Calculated properties

Q: What does r2SCAN give for monoclinic gadolinium orthoniobate?
A: The second-order elastic constant C11 is 221 GPa, the second-order elastic constant C12 is 71.0 GPa, the second-order elastic constant C13 is 141 GPa, the second-order elastic constant C22 is 218 GPa, the second-order elastic constant C23 is 94.5 GPa and the second-order elastic constant C33 is 272 GPa.

Q: What does r2SCAN give for tetragonal NbRhAu in I4mm?
A: The calculated band gap including spin-orbit coupling is 0.00 eV.

Task: estimate the r2SCAN+rVV10 result for cubic Na6CaI8 in Fm-3m (at T = 300 K).
Answer: κL 0.90 W/m-K, lattice thermal conductivity without isotope scattering 0.90 W/m-K, κph with boundary scattering for 100 nm grains 0.73 W/m-K, lattice contribution to the thermal diffusivity 0.77 mm²/s, volumetric heat capacity at constant volume 1.17 MJ/(m³ K) and heat-capacity-weighted mean anharmonic linewidth relative to frequency (%) 6.4

Q: What does r2SCAN with spin–orbit coupling give for monoclinic Na3H2F in C2/c?
A: The spin splitting of the valence band is 0.00 meV, the valence-band spin-splitting coefficient α is 0.00 eV Å, the CB spin splitting is 0.00 meV and the CB spin-splitting coefficient α is 0.00 eV Å.

Q: What does r2SCAN give for MgCu2Al in P63/mmc?
A: The maximum ρλ over the transport axes is 15.0 ×10⁻¹⁶ Ω m².

Q: What does r2SCAN give for monoclinic Ca2CuAg in P21/m?
A: The average Bader charge of Ca is 1.33 e, the average Bader charge of Cu is -1.22 e and the average Bader charge of Ag is -1.43 e.

Task: estimate the r2SCAN result for Y4RhAg3 in P4/mmm.
Answer: ΔEf -0.5 eV/atom

Q: What does r2SCAN give for orthorhombic La4Ni3Ge in Pmm2?
A: The average Bader charge of La is 1.12 e, the average Bader charge of Ni is -1.05 e and the average Bader charge of Ge is -1.32 e.